Computed values

compound & symmetry & case & method & remark & result \\
\hline
Li2CrTc3O8 & R3m & - & r2SCAN+U & - & absolute value of the nuclear quadrupole coupling constant of technetium 30.5 MHz; maximum technetium nuclear quadrupole resonance (NQR) frequency 5.02 MHz \\
Na5Pr4Ge4O16F & I-4 & - & HSE06 & 4f levels left out & calculated bandgap energy 5.57 eV \\
PtGeS$_4$ & C2/m & - & r2SCAN+rVV10 & - & elastic constant C$_{46}$ -8.5 GPa \\
YHTeSe & Pm & - & vdW-DF2 & - & formation energy -0.99 eV/atom \\
FeIr$_5$ & Amm2 & - & r2SCAN & - & elastic constant C$_{44}$ 172 GPa; elastic constant C$_{55}$ 103 GPa; elastic constant C$_{66}$ 117 GPa \\
EuCo$_4$As$_3$ & P4/mmm & - & HSE06 & - & magnetic moment 0.86 Bohr magnetons per atom \\
Sn6PTe3S2 & C2/m & - & r2SCAN+rVV10 & - & elastic constant C$_{11}$ 91.5 GPa; elastic constant C$_{12}$ 31.3 GPa; elastic constant C$_{13}$ 44.1 GPa; elastic constant C$_{22}$ 83.2 GPa; elastic constant C$_{23}$ 41.0 GPa; elastic constant C$_{33}$ 78.2 GPa \\
Pr$_2$O$_2$Te (praseodymium oxytelluride) & I4/mmm & electron transport & HSE06 & - & 600 K Seebeck coefficient when doped to 1e+18 carriers per cubic centimeter -760 μV/K; 600 K Seebeck coefficient when doped to 1e+19 carriers per cubic centimeter -561 μV/K; 600 K Seebeck coefficient when doped to 1e+20 carriers per cubic centimeter -362 μV/K; 600 K Seebeck coefficient when doped to 1e+21 carriers per cubic centimeter -154 μV/K \\
SrZr(PO$_4$)$_2$ & P$\bar{3}$m1 & - & r2SCAN shifted to the HSE06 gap & - & direct absorption edge (α = 1 μm⁻¹) 5.54 eV; calculated absorption onset energy minus bandgap 0.12 eV; direct absorption edge (α = 10 μm⁻¹) 6.05 eV; direct contribution to the absorption coefficient at 589 nm 0.00 per μm; ideal solar conversion efficiency of a 0.5 micron thick PV cell without phonon-assisted absorption 0.0 % \\
La$_2$MnCuAs$_2$O$_2$ & P$\bar{4}$m2 & - & r2SCAN & - & Mn magnetic moment 3.81 μB; As magnetic moment -0.08 μB \\
NiAs-type manganese antimonide & P6$_3$/mmc & - & r2SCAN & - & pressure derivative of the highest mode frequency 7.1 cm-1/GPa; mode Grüneisen parameter of the highest-frequency phonon 1.60; minimum mode Grüneisen parameter for frequencies at or above 50 cm-1 1.5; bulk modulus of elasticity 53 GPa \\
AgIn(SO$_4$)$_2$ & C2/m & mobile holes (h⁺) & HSE06+SOC & The holes are so heavy that they may hop rather than move in bands, which the calculation assumes & highest power factor normalised by the relaxation time at 300 K 14 ×10¹⁰ W/(m K² s); highest power factor normalised by the relaxation time at 600 K 14 ×10¹⁰ W/(m K² s); highest power factor normalised by the relaxation time at 900 K 13 ×10¹⁰ W/(m K² s) \\